Simulation summary

formula & symmetry & system & theory & remark & result \\
\hline
monoclinic PPd$_8$Sb$_2$ & C2/m, No. 12 & - & r2SCAN meta-GGA & - & per-atom electron population of the occupied P(3p) states 3.5; normalized first moment of the occupied P 3p projected density of states about E$_F$ -5.35 eV \\
GaAsSe glass (atomic ratio Ga:As:Se = 24:34:42) & - & - & r²SCAN+rVV10 & a learned potential made the glass; its conductivities tend to be high & minimum thermal conductivity at 300 K (Cahill-Pohl model) 0.38 W m-1 K-1; high-T Cahill-Watson-Pohl minimum thermal conductivity 0.39 W m-1 K-1; longitudinal wave velocity 2.93 km s⁻¹; transverse speed of sound 1.65 km s⁻¹ \\
orthorhombic BaMgSb$_2$Sn & Cmc2$_1$, No. 36 & - & r²SCAN + spin-orbit coupling & The undoped crystal's own electrons and holes change the coefficient by 10 μV/K or more up to 10²¹ per cm³ at 300 K, up to 10²¹ at 600 K and up to 10²¹ at 900 K, and the second set's often at heavier doping and lower temperature too. Those values, of which some even have their sign reversed, hang on the overlap, and on giving electrons and holes the same relaxation time. r2SCAN can close a real gap. HSE06 gives these bands no gap & n$_i$(300 K) 2e+20 per cm³; n$_i$(600 K) 2.2e+20 per cm³; n$_i$(900 K) 2.5e+20 per cm³ \\
triclinic Br$_8$K$_2$NbTl & P$\bar{1}$, No. 2 & - & r²SCAN+rVV10 & - & V$_{zz}$(Nb) 3.28 ×10²¹ V/m²; η of the EFG at Nb 0.34; magnitude of the Nb quadrupole coupling constant 25.4 MHz; highest ν$_{NQR}$(Nb) 4.19 MHz \\
tetragonal Sc$_5$Si$_3$ & I4/mcm, No. 140 & - & r2SCAN meta-GGA & - & Drude plasma frequency 2.03 eV; v$_F$,rms 1.87 ×10⁵ m/s; product of resistivity and mean free path 25.2 ×10⁻¹⁶ Ω m²; smallest intraband plasma frequency 1.75 eV; plasma frequency along the direction where it is highest 2.15 eV; ρλ along the most favorable axis 22.6 ×10⁻¹⁶ Ω m² \\
3R-AgInO$_2$ & - & oxygen interstitial & r²SCAN with HSE06 band edges & further charges may be stable & photoluminescence linewidth at 300 K for recombination of a valence-band hole with the defect in charge state 0 0.30 eV \\
tetragonal GeNbY & P4/nmm, No. 129 & - & r2SCAN meta-GGA & - & V$_{zz}$(Y) -3.40 ×10²¹ V/m²; η of the EFG at Y 0.00; V$_{zz}$(Nb) 1.39 ×10²¹ V/m²; η of the EFG at Nb 0.00; magnitude of the Nb quadrupole coupling constant 10.7 MHz; highest ν$_{NQR}$(Nb) 1.79 MHz \\
TiTa5W2 & I4/mmm & - & r2SCAN meta-GGA & - & interband imaginary permittivity ε″ at 0.5 eV 94; interband imaginary permittivity ε″ at 0.75 eV 28; interband imaginary permittivity ε″ at 1 eV 23; interband imaginary permittivity ε″ at 1.25 eV 21; interband imaginary permittivity ε″ at 1.5 eV 15; interband imaginary permittivity ε″ at 2 eV 14 \\